formula & symmetry & functional & remark & result \\
\hline
VW$_4$Bi & P4/nmm & DFT-r2SCAN & - & unit cell volume (12 atoms) 217.0 Å³ \\
CrAlSb$_2$ & Imm2 & HSE06+D3 & - & cell volume V (Z = 4) 335.4 Å³; volume per atom 20.96 Å³ \\
Ba$_2$Zn$_4$Mn$_2$As$_2$Te$_5$ & I$\bar{4}$m2 & DFT-HSE06 & - & unit-cell volume (Z = 2) 854.7 Å³; volume per atom 28.49 Å³ \\
ZnIn2Se2S2 & C2 & vdW-DF-cx & - & unit cell volume (14 atoms) 350.6 Å³ \\
La$_2$Ru$_3$Ga$_5$ & Ibam & DFT-r2SCAN & - & volume of the conventional unit cell 756.4 Å³; number of formula units Z 4 \\
TiPtAl$_2$ & Fm$\bar{3}$m & DFT-r2SCAN & - & cell volume V 238.8 Å³; number of formula units Z 4 \\
BiCl$_3$ & Pm$\bar{3}$m & PET-MAD-S 1.6 (machine-learned potential) & - & cell volume 157.5 Å³; number of formula units Z 1; volume per atom 39.38 Å³ \\
ZnIr2Ga & Fm-3m & DFT-PBEsol & - & unit-cell volume (16 atoms) 215.9 Å³; volume per atom 13.49 Å³ \\
Ta$_2$Os$_2$Ga & R$\bar{3}$m & DFT-r2SCAN & - & conventional cell volume (hexagonal axes) 468.3 Å³; number of atoms in the cell 30 \\
Cu2V3Sb(PO4)6 & P1 & r2SCAN+U & - & unit cell volume (Z = 1) 446.4 Å³; volume per atom 12.40 Å³ \\
Ba$_2$Pd & P$\bar{3}$m1 & DFT-r2SCAN & - & conventional cell volume (Z = 1) 140.0 Å³ \\
GeSiO$_4$ & P2$_1$ & DFT-PBEsol & - & cell volume V 175.1 Å³; number of formula units Z 2 \\
CoRuO$_2$(BO$_3$) & C222$_1$ & r2SCAN+U & - & cell volume V 302.1 Å³; number of formula units Z 4 \\
TiTa$_2$W$_3$ & P$\bar{3}$m1 & PET-OMat-S (machine-learned potential) & - & volume of the conventional unit cell (6 atoms) 100.7 Å³ \\
LuIn$_2$Ge & P4/mmm & PW91 & - & unit cell volume 91.74 Å³; number of formula units Z 1; volume per atom 22.93 Å³ \\
2H-WS$_2$ & P6$_3$/mmc & rev-vdW-DF2 & - & volume of the unit cell (6 atoms) 108.0 Å³; volume per atom 17.99 Å³ \\
In$_{11}$TiW$_{12}$O$_{48}$ & Cmmm & r2SCAN+U & - & volume of the conventional unit cell (Z = 2) 1734 Å³ \\
ordered Mg$_{0.25}$Zn$_{0.75}$O & P3m1 & SevenNet-l3i5 (machine-learned potential) & - & cell volume (8 atoms) 98.93 Å³ \\
SnO$_2$ & Fd$\bar{3}$m & MACE-MPA-0 (machine-learned potential) & - & unit cell volume 720.6 Å³; number of atoms in the cell 24 \\
YSc5N6 & P-3m1 & PET-OMAD-S (machine-learned potential) & - & unit cell volume 139.8 Å³; number of atoms in the cell 12 \\
SrAl2ZrO6 & Imm2 & MACE-MPA-0 (machine-learned potential) & - & conventional cell volume 213.0 Å³; number of formula units Z 2; volume per atom 10.65 Å³ \\
Hf$_3$Zr$_2$S$_2$Se$_8$ & Cm & r2SCAN+rVV10 & - & unit-cell volume 746.4 Å³; number of formula units Z 2 \\
NaGaSn$_2$ & C222$_1$ & DFT-r2SCAN & - & cell volume (Z = 4) 430.2 Å³ \\
Ca$_2$RhZn$_3$ & R$\bar{3}$m & SG4 & - & cell volume (hexagonal axes, Z = 3) 329.5 Å³; volume per atom 18.30 Å³ \\
Cu$_2$SiSe$_3$ & Cm & DFT-PBEsol & doubtful: it relaxed to a cell whose proportions differ from the given one's by over 8% & cell volume (12 atoms) 245.6 Å³ \\
Ag$_2$MgSiS$_4$ & I$\bar{4}$2m & DFT-r2SCAN & - & unit cell volume 346.9 Å³; number of atoms in the cell 16 \\
La4Bi2AsN2 & C2/m & PET-OMat-S (machine-learned potential) & - & cell volume (18 atoms) 569.6 Å³ \\
Mn$_2$O(PO$_4$) & C2/c & DFT-HSE06 & - & volume of the unit cell 367.7 Å³; number of formula units Z 4 \\
InGaAs$_2$ & P3m1 & RPBE & - & volume of the conventional unit cell 330.4 Å³; number of formula units Z 3 \\
S & Cmcm & PET-MAD-S 1.6+D3(BJ) (machine-learned potential) & - & unit cell volume (8 atoms) 192.1 Å³ \\
Lu$_5$Zr$_3$Co$_{16}$ & P$\bar{4}$3m & DFT-r2SCAN & - & unit cell volume 343.0 Å³; number of formula units Z 1 \\
In2MnNiO6 & P21/c & DFT-PBEsol & - & volume of the conventional unit cell 204.7 Å³; number of formula units Z 2; volume per atom 10.24 Å³ \\